Computed values

compound & space group & case & measured & method & remark & result \\
\hline
ScZr2Al6 & P6/mmm & - & - & r²SCAN & - & E_hull 80 meV per atom; cohesive energy 4.61 eV atom⁻¹; electronic density of states at the Fermi level N(EF) 0.34 per eV per atom; band-structure Sommerfeld coefficient γ_band 7.11 mJ/(mol K²); ρ 3.99 g cm⁻³ \\
La2Rh3PtAs4 & P-4m2 & - & - & r²SCAN & - & E_hull 34 meV per atom; cohesive energy 5.18 eV atom⁻¹; electronic density of states at the Fermi level N(EF) 0.57 per eV per atom; band-structure Sommerfeld coefficient γ_band 13.4 mJ/(mol K²); ρ 9.52 g cm⁻³; SOC-corrected formation energy -1.043 eV atom⁻¹ \\
La3Mg7Rh4 & C2/m & - & - & r²SCAN & - & E_hull 30 meV per atom; cohesive energy 3.73 eV atom⁻¹; electronic density of states at the Fermi level N(EF) 0.46 per eV per atom; band-structure Sommerfeld coefficient γ_band 15.3 mJ/(mol K²); ρ 5.46 g cm⁻³ \\
alpha-NiS & P63/mmc & - & NiS (α): standard entropy = 53 J/(mol K) & GGA-PBEsol & - & entropy at 298.15 K 62.20 J/(mol K) \\
Ti4CuAlC2 & P-6m2 & - & - & r²SCAN & - & E_hull 95 meV per atom; cohesive energy 5.80 eV atom⁻¹; electronic density of states at the Fermi level N(EF) 0.52 per eV per atom; band-structure Sommerfeld coefficient γ_band 9.84 mJ/(mol K²); ρ 4.74 g cm⁻³ \\
TiCuAl4 & P3m1 & - & - & PBEsol+DMFT & - & electronic specific heat coefficient Cel/T 11.046 mJ/(mol K²) \\
FeRh2Al8 & Immm & (001) surface, 16.0 Å film & - & PBEsol+DMFT & not the ground state & electronic specific heat coefficient Cel/T 16.69 mJ/(mol K²) \\
CaCu3Ga2 & P6/mmm & - & - & r²SCAN & - & E_hull 16 meV per atom; cohesive energy 3.52 eV atom⁻¹; electronic density of states at the Fermi level N(EF) 0.36 per eV per atom; band-structure Sommerfeld coefficient γ_band 5.10 mJ/(mol K²); ρ 6.44 g cm⁻³ \\
SrFe2(SO3)4 & P2/m & - & - & r2SCAN+U & - & phonon contribution to the entropy (T = 50 K) 27 J/(mol K); phonon contribution to the entropy (T = 100 K) 97 J/(mol K); phonon contribution to the entropy (T = 200 K) 241 J/(mol K); phonon contribution to the entropy (T = 298 K) 361 J/(mol K); phonon contribution to the entropy (T = 600 K) 629 J/(mol K); phonon contribution to the entropy (T = 1000 K) 855 J/(mol K) \\
RbTaCl6 & C2/c & - & - & r2SCAN+rVV10 & - & isochoric molar heat capacity at 50 K 79.2 J/(mol K); isochoric molar heat capacity at 100 K 131.2 J/(mol K); isochoric molar heat capacity at 200 K 172.8 J/(mol K); isochoric molar heat capacity at 298 K 186.4 J/(mol K); isochoric molar heat capacity at 600 K 196.0 J/(mol K); isochoric molar heat capacity at 1000 K 198.4 J/(mol K) \\
Ag2CrF5 & Immm & - & - & r2SCAN+U & - & phonon contribution to the entropy (T = 50 K) 32.8 J/(mol K); phonon contribution to the entropy (T = 100 K) 85.6 J/(mol K); phonon contribution to the entropy (T = 200 K) 173.6 J/(mol K); phonon contribution to the entropy (T = 298 K) 238.4 J/(mol K); phonon contribution to the entropy (T = 600 K) 367.2 J/(mol K); phonon contribution to the entropy (T = 1000 K) 466.4 J/(mol K) \\
La3Ru2Pb3 & C2/m & - & - & PBEsol+DMFT & - & electronic specific heat coefficient Cel/T 12.736 mJ/(mol K²) \\
Ag3MoBr8 & C222 & - & - & r2SCAN+U+rVV10 & - & E_hull 22 meV per atom; electronic density of states at the Fermi level N(EF) 0.58 per eV per atom; band-structure Sommerfeld coefficient γ_band 16.4 mJ/(mol K²); ρ 5.30 g cm⁻³ \\
Pt4PdCo7 & P-1 & - & - & PBEsol+DMFT & - & electronic specific heat coefficient Cel/T 226.9 mJ/(mol K²) \\
ZrFe2BC & Cmcm & - & - & r²SCAN & - & E_hull 149 meV per atom; cohesive energy 6.16 eV atom⁻¹; electronic density of states at the Fermi level N(EF) 0.36 per eV per atom; band-structure Sommerfeld coefficient γ_band 4.20 mJ/(mol K²); ρ 6.84 g cm⁻³ \\
CuInSiS4 & I-4 & - & - & r²SCAN & - & phonon contribution to the entropy (T = 50 K) 23.8 J/(mol K); phonon contribution to the entropy (T = 100 K) 67.2 J/(mol K); phonon contribution to the entropy (T = 200 K) 143.5 J/(mol K); phonon contribution to the entropy (T = 298 K) 200.9 J/(mol K); phonon contribution to the entropy (T = 600 K) 313.6 J/(mol K); phonon contribution to the entropy (T = 1000 K) 401.1 J/(mol K) \\